DFT-r2SCAN predicts that RhPt4Cu7 in P-3m1 has a magnon bandwidth of 260 meV.

DFT-r2SCAN gives Y2FeIn in P4/mmm a magnon bandwidth of 305 meV.